Simulation summary

At the rev-vdW-DF2 level, Sn$_{2}$GeS$_{6}$ (No. 148) shows a unit cell volume (hexagonal axes, Z = 3) of 591.1 Å³ and a volume per atom of 21.89 Å³.
According to r²SCAN, ZrPd$_{3}$ (No. 221) has a unit cell volume (Z = 1) of 63.92 Å³ and a volume per atom of 15.98 Å³.
According to r²SCAN, orthorhombic MgGeN2 (Pna21) has a unit cell volume of 187.8 Å³ and a number of atoms in the cell of 16.
According to rev-vdW-DF2, LaAuSb2 (P4/nmm) has a unit cell volume (8 atoms) of 208.4 Å³.
According to LDA, Ta3Sc2Zn (P4/mmm) has a unit cell volume of 105.9 Å³ and a number of atoms in the cell of 6.
According to PET-OMat-S (machine-learned potential), spinel trizirconium tetranitride has a unit cell volume (Z = 8) of 768.7 Å³.
According to r2SCAN+rVV10, RuSiO$_{6}$ (No. 8) has a unit cell volume of 832.6 Å³ and a number of formula units Z of 8.
According to WC, CuGePS (No. 160) has a unit cell volume (hexagonal axes) of 225.7 Å³, a number of formula units Z of 3 and a volume per atom of 18.81 Å³.
At the vdW-DF-C09 level, HfZrO$_{3}$Se (No. 25) shows a unit cell volume (6 atoms) of 93.11 Å³ and a volume per atom of 15.52 Å³.
According to r2SCAN+D3(BJ), HfSn3S6Te2 (P3m1) has a unit cell volume (12 atoms) of 298.4 Å³.
At the PBE level, K$_{3}$AgCrSeO$_{8}$ (No. 156) shows a unit cell volume of 238.5 Å³, a number of formula units Z of 1 and a volume per atom of 17.04 Å³.
At the SevenNet-l3i5 (machine-learned potential) level, orthorhombic tridymite (silicon dioxide) (No. 20) shows a unit cell volume (24 atoms) of 378.3 Å³.
According to r²SCAN, FeGa$_{2}$Sn (No. 2) has a unit cell volume (Z = 20) of 1527 Å³.
According to r2SCAN+rVV10, MnPtSe3 (R-3) has a unit cell volume (hexagonal axes) of 626.7 Å³ and a number of atoms in the cell of 30.
At the optB88-vdW level, β-UO3 (P21) shows a unit cell volume of 618.4 Å³, a number of formula units Z of 10 and a volume per atom of 15.46 Å³.
At the r2SCAN+U level, Li$_{3}$CrCl$_{6}$ (No. 12) shows a unit cell volume of 399.6 Å³ and a number of atoms in the cell of 20.